DFT results

[r2SCAN, harmonic] AlB2-type TaB2 [P6/mmm]: first phonon band gap edge ratio from r2SCAN (upper/lower, 1 when there is no gap) = 2.43, zero-point energy (r2SCAN) = 85.2 meV/atom, lattice vibrational entropy (r2SCAN, T = 298 K) = 48.6 J/(mol K), r2SCAN harmonic volumetric specific heat at 298 K = 2.989 MJ/(m³·K); vs experiment: standard entropy 46 J/(mol K) (hexagonal, 298 K)
[r2SCAN, harmonic] PdCd7Si8As4P12 [P1]: first phonon band gap edge ratio from r2SCAN (upper/lower, 1 when there is no gap) = 1.04, zero-point energy (r2SCAN) = 45.7 meV/atom, lattice vibrational entropy (r2SCAN, T = 298 K) = 896 J/(mol K)
[r2SCAN, harmonic] YCuSb2 [P4/nmm]: first phonon band gap edge ratio from r2SCAN (upper/lower, 1 when there is no gap) = 1, zero-point energy (r2SCAN) = 21.6 meV/atom, lattice vibrational entropy (r2SCAN, T = 298 K) = 167.2 J/(mol K)
[r2SCAN, harmonic] ScPt2In2 [P63/mmc], element: Sc: first phonon band gap edge ratio from r2SCAN (upper/lower, 1 when there is no gap) = 1, zero-point energy (r2SCAN) = 21.3 meV/atom, lattice vibrational entropy (r2SCAN, T = 298 K) = 214.0 J/(mol K), Sc phonon band center from r2SCAN = 142 cm-1, average force constant of the Sc atoms from the r2SCAN meta-GGA = 56 N/m, square root of the one-axis MSD of scandium atoms at 0 K calculated with the r²SCAN functional = 0.0538 Å
[r2SCAN, harmonic] BaHgO2 [R-3m]: first phonon band gap edge ratio from r2SCAN (upper/lower, 1 when there is no gap) = 1.11, zero-point energy (r2SCAN) = 41.3 meV/atom, lattice vibrational entropy (r2SCAN, T = 298 K) = 140.4 J/(mol K)
[r2SCAN, harmonic] Sc5N4 [C2/m]: first phonon band gap edge ratio from r2SCAN (upper/lower, 1 when there is no gap) = 1, zero-point energy (r2SCAN) = 67.1 meV/atom, lattice vibrational entropy (r2SCAN, T = 298 K) = 144.0 J/(mol K)
[r2SCAN, harmonic] MoCoSi [Pnma]: first phonon band gap edge ratio from r2SCAN (upper/lower, 1 when there is no gap) = 1.44, zero-point energy (r2SCAN) = 49.4 meV/atom, lattice vibrational entropy (r2SCAN, T = 298 K) = 69.6 J/(mol K)
[r2SCAN, harmonic] WB [Pnma]: first phonon band gap edge ratio from r2SCAN (upper/lower, 1 when there is no gap) = 2.28, zero-point energy (r2SCAN) = 67.6 meV/atom, lattice vibrational entropy (r2SCAN, T = 298 K) = 42.2 J/(mol K); vs experiment: WB (tetragonal, I41/amd): standard entropy 33.1 J/(mol K) (298 K)
[r2SCAN, harmonic] Y4Al2O [I4/mmm], element: O: first phonon band gap edge ratio from r2SCAN (upper/lower, 1 when there is no gap) = 1.54, zero-point energy (r2SCAN) = 34.0 meV/atom, lattice vibrational entropy (r2SCAN, T = 298 K) = 231.0 J/(mol K), O phonon band center from r2SCAN = 342 cm-1, average force constant of the O atoms from the r2SCAN meta-GGA = 132 N/m, square root of the one-axis MSD of oxygen atoms at 0 K calculated with the r²SCAN functional = 0.0684 Å
[r2SCAN+rVV10, harmonic] YPd3Al2 [P6_3/mmc]: first phonon band gap edge ratio from r2SCAN (upper/lower, 1 when there is no gap) = 1.45, zero-point energy (r2SCAN) = 32.8 meV/atom, lattice vibrational entropy (r2SCAN, T = 298 K) = 194.4 J/(mol K)
[r2SCAN, harmonic] TiMoSi4 [F222]: first phonon band gap edge ratio from r2SCAN (upper/lower, 1 when there is no gap) = 1, zero-point energy (r2SCAN) = 53.9 meV/atom, lattice vibrational entropy (r2SCAN, T = 298 K) = 120.0 J/(mol K)
[r2SCAN, harmonic] MgBeSn2P4 [I-4]: first phonon band gap edge ratio from r2SCAN (upper/lower, 1 when there is no gap) = 1.03, zero-point energy (r2SCAN) = 49.2 meV/atom, lattice vibrational entropy (r2SCAN, T = 298 K) = 201.6 J/(mol K)